Calculated properties

Q: What does r²SCAN+U, at the ground state's structure give for beta-Ca2SiO4 (P21/c)?
A: The estimated depth of Ce³⁺'s 5d level below the conduction band is 1.33 eV.

Task: estimate the r²SCAN result for Ta6 W1 (C2/m).
Answer: interband ε2 (0.5 eV) 92, interband ε2 (0.75 eV) 36, interband ε2 (1 eV) 17, interband ε2 (1.25 eV) 11, interband ε2 (1.5 eV) 9.4 and interband ε2 (2 eV) 11